Computed values

According to DFT (PBEsol), NaAlPb2O6 (space group R3, No. 146) has an elastic modulus C44 of 61.41 GPa, a VRH Poisson's ratio of 0.273, a speed of sound (longitudinal, polycrystalline) of 5.063 km/s, a vt (polycrystal) of 2.828 km/s and an elastic-constant Debye temperature TD of 406.2 K.
According to r2SCAN meta-GGA, Ca2N (space group R-3m) has an elastic modulus C44 of 3.4 GPa.
At the MACE-MPA-0+D3(BJ) (machine-learned potential) level, SrNiSeO6 (space group P312) (on the lattice of SrNiTeO6) shows an elastic modulus C44 of 25.58 GPa, a VRH Poisson's ratio of -0.049, a speed of sound (longitudinal, polycrystalline) of 2.802 km/s, a vt (polycrystal) of 2.027 km/s and an elastic-constant Debye temperature TD of 275.0 K.
At the WC level, Pb2AlTaO6 (space group Fm-3m, No. 225) shows an elastic modulus C44 of 114.7 GPa, a VRH Poisson's ratio of 0.272, a speed of sound (longitudinal, polycrystalline) of 5.675 km/s, a vt (polycrystal) of 3.177 km/s and an elastic-constant Debye temperature TD of 458.8 K.
At the MACE-MPA-0 (machine-learned potential) level, Mg3Hg3S4Te2 (space group P3m1, No. 156) shows an elastic modulus C44 of 11.90 GPa, a VRH Poisson's ratio of 0.339, a speed of sound (longitudinal, polycrystalline) of 3.438 km/s, a vt (polycrystal) of 1.697 km/s and an elastic-constant Debye temperature TD of 184.8 K.
According to PET-OMAD-S (machine-learned potential), HfZnIn2 (space group P4/mmm, No. 123) has an elastic modulus C44 of 54.13 GPa, a VRH Poisson's ratio of 0.282, a speed of sound (longitudinal, polycrystalline) of 3.864 km/s, a vt (polycrystal) of 2.130 km/s and an elastic-constant Debye temperature TD of 263.3 K.
At the PET-OMat-S (machine-learned potential) level, MnFeSn2 (space group P4/mmm, No. 123) (remark: not the ground state) shows an elastic modulus C44 of 27.12 GPa, a VRH Poisson's ratio of 0.372, a speed of sound (longitudinal, polycrystalline) of 4.336 km/s, a vt (polycrystal) of 1.957 km/s and an elastic-constant Debye temperature TD of 263.5 K.
At the DFT (PBEsol) level, AgCuTlInTe4 (space group I-4) shows an elastic modulus C44 of 22.17 GPa, a VRH Poisson's ratio of 0.346, a speed of sound (longitudinal, polycrystalline) of 3.177 km/s, a vt (polycrystal) of 1.542 km/s and an elastic-constant Debye temperature TD of 162.8 K.
At the SevenNet-0 (machine-learned potential) level, Y2NiZn (space group P4/mmm) shows an elastic modulus C44 of 14.69 GPa, a VRH Poisson's ratio of 0.367, a speed of sound (longitudinal, polycrystalline) of 3.896 km/s, a vt (polycrystal) of 1.784 km/s and an elastic-constant Debye temperature TD of 216.0 K.
According to SevenNet-l3i5 (machine-learned potential), TiWCu (space group I4mm) (remark: doubtful: it relaxed to a cell whose proportions differ from the given one's by over 8%) has an elastic modulus C44 of 70.32 GPa, a VRH Poisson's ratio of 0.342, a speed of sound (longitudinal, polycrystalline) of 4.027 km/s, a vt (polycrystal) of 1.972 km/s and an elastic-constant Debye temperature TD of 268.4 K.
At the rev-vdW-DF2 level, Sb4Se3 (space group R-3m, No. 166) shows an elastic modulus C44 of 28.79 GPa and a VRH Poisson's ratio of 0.263.
According to PET-MAD-S 1.6 (machine-learned potential), NaGaIn2Br6 (space group R-3, No. 148) has an elastic modulus C44 of 6.97 GPa, a VRH Poisson's ratio of 0.344, a speed of sound (longitudinal, polycrystalline) of 2.313 km/s, a vt (polycrystal) of 1.127 km/s and an elastic-constant Debye temperature TD of 120.2 K.
At the PBEsol+D3(BJ) level, Ba2MgO3 (space group P-3m1, No. 164) (remark: doubtful: the cell is unstable against strain in DFT) shows an elastic modulus C44 of 58.98 GPa and a VRH Poisson's ratio of 0.364.
At the MACE-MPA-0 (machine-learned potential) level, NbMnGa (space group I4mm, No. 107) shows an elastic modulus C44 of 70.24 GPa, a VRH Poisson's ratio of 0.347, a speed of sound (longitudinal, polycrystalline) of 4.861 km/s, a vt (polycrystal) of 2.352 km/s and an elastic-constant Debye temperature TD of 321.9 K.
At the MACE-MPA-0+D3(BJ) (machine-learned potential) level, YSc2AlN4 (space group R3m, No. 160) shows an elastic modulus C44 of 141.3 GPa, a VRH Poisson's ratio of 0.219, a speed of sound (longitudinal, polycrystalline) of 8.997 km/s, a vt (polycrystal) of 5.395 km/s and an elastic-constant Debye temperature TD of 793.9 K.
According to MACE-MPA-0 (machine-learned potential), Pt2NiAl (space group P4/mmm, No. 123) has an elastic modulus C44 of 111.0 GPa, a VRH Poisson's ratio of 0.313, a speed of sound (longitudinal, polycrystalline) of 4.825 km/s, a vt (polycrystal) of 2.519 km/s and an elastic-constant Debye temperature TD of 349.4 K.
According to SevenNet-l3i5 (machine-learned potential), Sr6SnSiO2 (space group P4/mmm, No. 123) (at the lattice parameters of Ca6SnSiO2) has an elastic modulus C44 of 36.82 GPa, a VRH Poisson's ratio of 0.348, a speed of sound (longitudinal, polycrystalline) of 5.929 km/s, a vt (polycrystal) of 2.861 km/s and an elastic-constant Debye temperature TD of 342.2 K.
According to SevenNet-l3i5 (machine-learned potential), V4GaGe (space group P4/mmm, No. 123) has an elastic modulus C44 of 61.54 GPa, a VRH Poisson's ratio of 0.333, a speed of sound (longitudinal, polycrystalline) of 5.234 km/s, a vt (polycrystal) of 2.619 km/s and an elastic-constant Debye temperature TD of 363.7 K.
According to SevenNet-0 (machine-learned potential), Ru3Ag2Cu2 (space group I4mm, No. 107) has an elastic modulus C44 of 40.94 GPa, a VRH Poisson's ratio of 0.413, a speed of sound (longitudinal, polycrystalline) of 4.277 km/s, a vt (polycrystal) of 1.644 km/s and an elastic-constant Debye temperature TD of 228.0 K.
According to SevenNet-l3i5 (machine-learned potential), Ti3NbMoSi3 (space group P4mm, No. 99) has an elastic modulus C44 of 76.41 GPa and a VRH Poisson's ratio of 0.369.
According to MACE-MPA-0 (machine-learned potential), Ta4Mn (space group I4/m) has an elastic modulus C44 of 70.16 GPa, a VRH Poisson's ratio of 0.368, a speed of sound (longitudinal, polycrystalline) of 4.596 km/s, a vt (polycrystal) of 2.102 km/s and an elastic-constant Debye temperature TD of 276.2 K.
At the PET-OMat-S (machine-learned potential) level, GaAl4P2As3 (space group R3m, No. 160) shows an elastic modulus C44 of 37.46 GPa, a VRH Poisson's ratio of 0.252, an empirical-model Hv of 6.396 GPa, a speed of sound (longitudinal, polycrystalline) of 6.099 km/s, a vt (polycrystal) of 3.513 km/s and an elastic-constant Debye temperature TD of 411.6 K.
According to PET-OMat-S (machine-learned potential), Zr5Rh4Co (space group P4/mmm, No. 123) has an elastic modulus C44 of 36.22 GPa and a VRH Poisson's ratio of 0.429.
At the PET-OMat-S (machine-learned potential) level, HfTiPd4Al2 (space group P-6m2) shows an elastic modulus C44 of 32.31 GPa, a VRH Poisson's ratio of 0.356, a speed of sound (longitudinal, polycrystalline) of 4.871 km/s, a vt (polycrystal) of 2.303 km/s and an elastic-constant Debye temperature TD of 302.4 K.